According to r²SCAN+rVV10, tetragonal CaSbSr (I4/mmm) (at a temperature of 600 K) has an a-axis lattice thermal conductivity of a single 100 nm grain of 2.1 W/m·K, a lattice thermal conductivity κL of an individual 100 nm crystallite along the b axis of 2.1 W/m·K and a c-axis lattice thermal conductivity of a single 100 nm grain of 1.1 W/m·K.
At the DFT (r2SCAN) level, orthorhombic O5Pr2Ti (Pnma) (at a temperature of 300 K) shows an a-axis lattice thermal conductivity of a single 100 nm grain of 2.4 W/m·K, a lattice thermal conductivity κL of an individual 100 nm crystallite along the b axis of 5.0 W/m·K and a c-axis lattice thermal conductivity of a single 100 nm grain of 2.0 W/m·K.
According to DFT (r2SCAN), rhombohedral scandium sesquiselenide (Sc2Se3) (R-3) (at a temperature of 300 K) has an a-axis lattice thermal conductivity of a single 100 nm grain of 3.1 W/m·K, a lattice thermal conductivity κL of an individual 100 nm crystallite along the b axis of 3.1 W/m·K and a c-axis lattice thermal conductivity of a single 100 nm grain of 2.1 W/m·K.
At the DFT (r2SCAN) level, rhombohedral CaF2Sr (R-3m) (at a temperature of 300 K) (remark: metallic, and in good metals electrons carry most of the heat; the lattice part leaves out scattering by electrons, so may be too high) shows an a-axis lattice thermal conductivity of a single 100 nm grain of 3.1 W/m·K, a lattice thermal conductivity κL of an individual 100 nm crystallite along the b axis of 3.1 W/m·K and a c-axis lattice thermal conductivity of a single 100 nm grain of 2.9 W/m·K.
At the DFT (r2SCAN) level, monoclinic gadolinium disulfide (GdS2) (P2_1/c) (at a temperature of 300 K) shows an a-axis lattice thermal conductivity of a single 100 nm grain of 1.8 W/m·K, a lattice thermal conductivity κL of an individual 100 nm crystallite along the b axis of 2.3 W/m·K and a c-axis lattice thermal conductivity of a single 100 nm grain of 2.1 W/m·K.
At the r²SCAN+U level, CrVO4-type titanium(III) orthophosphate (at a temperature of 600 K) shows an a-axis lattice thermal conductivity of a single 100 nm grain of 7.8 W/m·K, a lattice thermal conductivity κL of an individual 100 nm crystallite along the b axis of 5.2 W/m·K and a c-axis lattice thermal conductivity of a single 100 nm grain of 6.0 W/m·K.
At the r²SCAN+rVV10 level, Ca6Te5 (C2/m) (at 300 K) shows an a-axis lattice thermal conductivity of a single 100 nm grain of 2.9 W/m·K, a lattice thermal conductivity κL of an individual 100 nm crystallite along the b axis of 2.4 W/m·K and a c-axis lattice thermal conductivity of a single 100 nm grain of 3.0 W/m·K.
According to DFT (r2SCAN), orthorhombic Ge2LiN3 (Cmc2_1) (at a temperature of 600 K) has an a-axis lattice thermal conductivity of a single 100 nm grain of 10 W/m·K, a lattice thermal conductivity κL of an individual 100 nm crystallite along the b axis of 12 W/m·K and a c-axis lattice thermal conductivity of a single 100 nm grain of 15 W/m·K.
At the DFT (r2SCAN) level, rhombohedral SSc2Si (R-3m) (at a temperature of 600 K) (remark: metallic, and in good metals electrons carry most of the heat; the lattice part leaves out scattering by electrons, so may be too high) shows an a-axis lattice thermal conductivity of a single 100 nm grain of 6.2 W/m·K, a lattice thermal conductivity κL of an individual 100 nm crystallite along the b axis of 6.2 W/m·K and a c-axis lattice thermal conductivity of a single 100 nm grain of 5.9 W/m·K.
According to r²SCAN+rVV10, triclinic AlPSSe3 (P1) (at a temperature of 300 K) has an a-axis lattice thermal conductivity of a single 100 nm grain of 2.7 W/m·K, a lattice thermal conductivity κL of an individual 100 nm crystallite along the b axis of 2.6 W/m·K and a c-axis lattice thermal conductivity of a single 100 nm grain of 3.0 W/m·K.
According to DFT (r2SCAN), orthorhombic Mg2O4Pd (Imma) (at a temperature of 300 K) has an a-axis lattice thermal conductivity of a single 100 nm grain of 14 W/m·K, a lattice thermal conductivity κL of an individual 100 nm crystallite along the b axis of 24 W/m·K and a c-axis lattice thermal conductivity of a single 100 nm grain of 12 W/m·K.
At the DFT (r2SCAN) level, hexagonal BaGa4O7 (P6_3/m) (at a temperature of 300 K) shows an a-axis lattice thermal conductivity of a single 100 nm grain of 3.7 W/m·K, a lattice thermal conductivity κL of an individual 100 nm crystallite along the b axis of 3.7 W/m·K and a c-axis lattice thermal conductivity of a single 100 nm grain of 3.2 W/m·K.
According to DFT (r2SCAN), orthorhombic LS2 (Li2Si2O5) (Ccc2) (at a temperature of 600 K) has an a-axis lattice thermal conductivity of a single 100 nm grain of 3.4 W/m·K, a lattice thermal conductivity κL of an individual 100 nm crystallite along the b axis of 2.8 W/m·K and a c-axis lattice thermal conductivity of a single 100 nm grain of 4.1 W/m·K.
At the DFT (r2SCAN) level, marcasite-type osmium ditelluride (at a temperature of 300 K) shows an a-axis lattice thermal conductivity of a single 100 nm grain of 14 W/m·K, a lattice thermal conductivity κL of an individual 100 nm crystallite along the b axis of 12 W/m·K and a c-axis lattice thermal conductivity of a single 100 nm grain of 20 W/m·K.
At the DFT (r2SCAN) level, orthorhombic CaS4Tm2 (Pnma) (at a temperature of 300 K) shows an a-axis lattice thermal conductivity of a single 100 nm grain of 1.6 W/m·K, a lattice thermal conductivity κL of an individual 100 nm crystallite along the b axis of 4.0 W/m·K and a c-axis lattice thermal conductivity of a single 100 nm grain of 1.4 W/m·K.
According to DFT (r2SCAN), orthorhombic Dy2HfS5 (Pnma) (at a temperature of 300 K) has an a-axis lattice thermal conductivity of a single 100 nm grain of 1.6 W/m·K, a lattice thermal conductivity κL of an individual 100 nm crystallite along the b axis of 2.3 W/m·K and a c-axis lattice thermal conductivity of a single 100 nm grain of 2.3 W/m·K.
At the DFT (r2SCAN) level, Gd11Y5O24 (C2) (at 600 K) shows an a-axis lattice thermal conductivity of a single 100 nm grain of 3.0 W/m·K, a lattice thermal conductivity κL of an individual 100 nm crystallite along the b axis of 3.1 W/m·K and a c-axis lattice thermal conductivity of a single 100 nm grain of 3.1 W/m·K.
At the DFT (r2SCAN) level, Mg(HSeO3)2 (P21/c) (at 300 K) shows an a-axis lattice thermal conductivity of a single 100 nm grain of 2.8 W/m·K, a lattice thermal conductivity κL of an individual 100 nm crystallite along the b axis of 1.9 W/m·K and a c-axis lattice thermal conductivity of a single 100 nm grain of 2.5 W/m·K.
According to DFT (r2SCAN), monoclinic Ca2InO6Os (P2_1/c) (at a temperature of 600 K) has an a-axis lattice thermal conductivity of a single 100 nm grain of 2.4 W/m·K, a lattice thermal conductivity κL of an individual 100 nm crystallite along the b axis of 2.5 W/m·K and a c-axis lattice thermal conductivity of a single 100 nm grain of 2.4 W/m·K.
According to r²SCAN+rVV10, tetragonal AgCd2GaSe4 (I-42m) (at a temperature of 300 K) has an a-axis lattice thermal conductivity of a single 100 nm grain of 1.0 W/m·K, a lattice thermal conductivity κL of an individual 100 nm crystallite along the b axis of 1.0 W/m·K and a c-axis lattice thermal conductivity of a single 100 nm grain of 0.94 W/m·K.
At the r²SCAN+rVV10 level, Sr2SeS (R-3m) (at 300 K) shows an a-axis lattice thermal conductivity of a single 100 nm grain of 5.7 W/m·K, a lattice thermal conductivity κL of an individual 100 nm crystallite along the b axis of 5.7 W/m·K and a c-axis lattice thermal conductivity of a single 100 nm grain of 5.3 W/m·K.
At the r²SCAN+rVV10 level, tetragonal BaGa2Te4 (P4/nbm) (at a temperature of 300 K) shows an a-axis lattice thermal conductivity of a single 100 nm grain of 1.0 W/m·K, a lattice thermal conductivity κL of an individual 100 nm crystallite along the b axis of 1.0 W/m·K and a c-axis lattice thermal conductivity of a single 100 nm grain of 1.8 W/m·K.
According to DFT (r2SCAN), hexagonal caesium tetrafluoroaluminate (CsAlF4) (P-62m) (at a temperature of 300 K) has an a-axis lattice thermal conductivity of a single 100 nm grain of 0.51 W/m·K, a lattice thermal conductivity κL of an individual 100 nm crystallite along the b axis of 0.51 W/m·K and a c-axis lattice thermal conductivity of a single 100 nm grain of 4.0 W/m·K.
According to r²SCAN+rVV10, orthorhombic AsS3Sc (Pnma) (at a temperature of 300 K) has an a-axis lattice thermal conductivity of a single 100 nm grain of 1.2 W/m·K, a lattice thermal conductivity κL of an individual 100 nm crystallite along the b axis of 6.9 W/m·K and a c-axis lattice thermal conductivity of a single 100 nm grain of 0.61 W/m·K.